DFT results

hybrid DFT (HSE06) gives an oxygen monovacancy (V_O) in Cd2BeO3 (Cmc2_1) (site 4a at 0 0.41 0.16) (remark: further charges may be stable) a transition level above valence band (+2/+1) of 1.82 eV, a transition level below conduction band (+2/+1) of 0.33 eV, a transition level above valence band (+1/0) of 1.94 eV and a transition level below conduction band (+1/0) of 0.20 eV.
r²SCAN with HSE06 band edges predicts that interstitial fluorine (F_i) in Ge-I (remark: further charges may be stable) has a transition level above valence band (+1/-1) of 0.08 eV and a transition level below conduction band (+1/-1) of 0.68 eV.